Calculated properties

Q: What does DFT (r2SCAN) give for hexagonal La2Ni7?
A: The hyperbolic window width is 0.00 eV and the average interband ε₂ between 800 and 2500 nm is 49.

Q: What does DFT (r2SCAN) give for SrScZn4 (space group P6/mmm, No. 191)?
A: The hyperbolic window width is 0.00 eV and the average interband ε₂ between 800 and 2500 nm is 23.

Q: What does DFT (r2SCAN) give for CoPt (space group P4/nmm, No. 129)?
A: The hyperbolic window width is 0.00 eV and the average interband ε₂ between 800 and 2500 nm is 50.

Q: What does DFT (r2SCAN) give for Cu2InSi (space group P21/m, No. 11)?
A: The hyperbolic window width is 0.00 eV and the average interband ε₂ between 800 and 2500 nm is 43.

Q: What does DFT (r2SCAN) give for Sr2BiF2 (space group I4/mmm, No. 139)?
A: The hyperbolic window width is 2.22 eV and the average interband ε₂ between 800 and 2500 nm is 0.11.

Q: What does DFT (r2SCAN) give for Ca2CuGa2 (space group C2/m)?
A: The hyperbolic window width is 0.00 eV and the average interband ε₂ between 800 and 2500 nm is 34.

Q: What does DFT (r2SCAN) give for ScPd (space group Cmcm)?
A: The hyperbolic window width is 0.00 eV and the average interband ε₂ between 800 and 2500 nm is 25.

Q: What does DFT (r2SCAN) give for Sr3Ni4Sn4 (space group Immm, No. 71)?
A: The hyperbolic window width is 0.00 eV and the average interband ε₂ between 800 and 2500 nm is 28.

Q: What does DFT (r2SCAN) give for LaYPd4Ge2 (space group P-6m2, No. 187)?
A: The hyperbolic window width is 0.00 eV and the average interband ε₂ between 800 and 2500 nm is 15.

Task: estimate the DFT (r2SCAN) result for Sc2ZrCu3Al3 (space group Amm2, No. 38).
Answer: hyperbolic window width 0.00 eV and average interband ε₂ between 800 and 2500 nm 38

Q: What does DFT (r2SCAN) give for TiFe6Al (space group P4/mmm, No. 123)?
A: The hyperbolic window width is 0.00 eV and the average interband ε₂ between 800 and 2500 nm is 47.

Q: What does DFT (r2SCAN) give for Nb2PtZn (space group Pmmm, No. 47)?
A: The hyperbolic window width is 0.00 eV and the average interband ε₂ between 800 and 2500 nm is 40.

Task: estimate the DFT (r2SCAN) result for Y3MgPd2 (space group P4/mmm, No. 123).
Answer: hyperbolic window width 0.00 eV and average interband ε₂ between 800 and 2500 nm 26

Q: What does DFT (r2SCAN) give for La2CuZn3Ga4 (space group P-4m2, No. 115)?
A: The hyperbolic window width is 0.00 eV and the average interband ε₂ between 800 and 2500 nm is 29.

Q: What does DFT (r2SCAN) give for ScCu4Zn8 (space group I4/mmm)?
A: The hyperbolic window width is 0.00 eV and the average interband ε₂ between 800 and 2500 nm is 56.

Task: estimate the DFT (r2SCAN) result for SrRu2Sn3 (space group Cmcm, No. 63).
Answer: hyperbolic window width 0.00 eV and average interband ε₂ between 800 and 2500 nm 28

Q: What does DFT (r2SCAN) give for Mg6NiPd5 (space group Cmmm, No. 65)?
A: The hyperbolic window width is 0.00 eV and the average interband ε₂ between 800 and 2500 nm is 23.

Task: estimate the DFT (r2SCAN) result for BaMg2Ga (space group Cmcm).
Answer: hyperbolic window width 0.00 eV and average interband ε₂ between 800 and 2500 nm 25

Q: What does DFT (r2SCAN) give for YAu2Ga2 (space group P4/nmm, No. 129)?
A: The hyperbolic window width is 0.00 eV and the average interband ε₂ between 800 and 2500 nm is 27.

Task: estimate the DFT (r2SCAN) result for MgHf4Ir5 (space group P4/mmm).
Answer: hyperbolic window width 0.27 eV and average interband ε₂ between 800 and 2500 nm 26

Q: What does DFT (r2SCAN) give for SrAg10Ga2 (space group Fmmm, No. 69)?
A: The hyperbolic window width is 0.00 eV and the average interband ε₂ between 800 and 2500 nm is 54.

Q: What does DFT (r2SCAN) give for Y2Pd2Cu (space group Immm, No. 71)?
A: The hyperbolic window width is 0.00 eV and the average interband ε₂ between 800 and 2500 nm is 39.

Task: estimate the DFT (r2SCAN) result for Nb14RuPt (space group Cmmm, No. 65).
Answer: hyperbolic window width 0.00 eV and average interband ε₂ between 800 and 2500 nm 62

Q: What does DFT (r2SCAN) give for Mg8NiPt2 (space group Immm)?
A: The hyperbolic window width is 0.00 eV and the average interband ε₂ between 800 and 2500 nm is 44.